DFT (r2SCAN) gives Cs3NaTc2O8 in C2/m a calculated E$_{gap}$ of 0.41 eV.